Computed values

BePbGe2P4 (I-4) (on the lattice of BeCdGe2P4) was studied in MS0, where its calculated band-gap energy equals 0.00 eV.
Within r2SCAN, ScAgSe2 (P3m1, No. 156) (constrained to the ScAgS2 lattice) is found to have a calculated band-gap energy of 1.12 eV.
Within HSE06, K3Ho3PaS8 (R-3m, No. 166) (remark: 4f levels left out) is found to have a calculated band-gap energy of 1.85 eV.
FrHgCu2S2 (C2/m) was studied in HSE06, where its calculated band-gap energy equals 0.00 eV.
Within r2SCAN, the (001) facet of Fe2Al (I41/amd, No. 141) (22.3 Å thick film) is found to have a calculated band-gap energy of 0.00 eV.
Within r2SCAN, CsCd4N2As (P4/mmm) (on the lattice of CsZn4N2As) is found to have a calculated band-gap energy of 0.00 eV.
Within HSE06, Ag2Sn2Te3 (P21/c) is found to have a calculated band-gap energy of 0.00 eV.
Within GW (G₀W₀@HSE06), RbTlIn2Cl4 (P2/m, No. 10) is found to have a calculated band-gap energy of 3.77 eV.
The (100) facet of IrF4 (iridium(IV) fluoride) (Fdd2, No. 43) (9.4 Å thick film) was studied in HISS, where its calculated band-gap energy equals 1.06 eV.
Within GW (G₀W₀@PBE), cubic barium metatitanate is found to have a calculated band-gap energy of 3.00 eV. When it is measured, the band gap is 3.41 eV (thermal gap from high-temperature equilibrium conductivity (above 600 C), conductivity minimum vs PO2).
Within OFR2, Pd2AuZn3 (P4/mmm, No. 123) (under 2.5 GPa) is found to have a calculated band-gap energy of 0.00 eV.
Within evGW0@r2SCAN, CuPt-ordered InAlP2 (under 3 GPa) is found to have a calculated band-gap energy of 2.07 eV. When Al0.5In0.5P (alloy, F-43m) is measured, the smallest direct gap is 2.61 eV (film, 6e+17 carriers per cm³, p-type cladding layer in laser structure, photoreflectance).